DFT results

At the r²SCAN level, RhMn₂N [R3m] shows a volume of 12 A^3/atom.
At the r²SCAN level, Zr₃N₂ [Pnma] shows a volume of 15 A^3/atom.
At the r2SCAN+rVV10 level, Cs3LaNd2Se6 [C2/m] shows a volume of 35 A^3/atom.
According to PET-OMAD-S (machine-learned potential), Zr3Ru4Ge4 [Immm] has a volume of 16 A^3/atom.